DFT results

TiWCoPtSi4 [Cm] by PET-OMat-S (machine-learned potential) → volume of the conventional unit cell 452.7 Å³, number of atoms in the cell 32
HfNb2VC4 [I4/mmm] by MACE-MPA-0 (machine-learned potential) → unit cell volume 178.0 Å³, number of atoms in the cell 16
SrY2Cl8 [P4/mmm] by SevenNet-l3i5 (machine-learned potential) → unit cell volume (11 atoms) 304.8 Å³, volume per atom 27.71 Å³
monoclinic Al5Ni3Co2 [C2/m, monoclinic] by GGA-PBEsol → volume of the unit cell 231.1 Å³, number of formula units Z 2